formula; space group; system; functional; result
double perovskite Cs2NaSbCl6; Fm-3m; V_Sb (q = 0), 40-atom supercell; r²SCAN; largest on-site spin moment 0.199 Bohr magnetons
tetragonal Sc2Pd9Te; P4/mmm; -; r²SCAN+D3(BJ)-ATM+SOC; electronic DOS in a window of about ±0.4 eV centered on the Fermi energy 0.593 states/eV per atom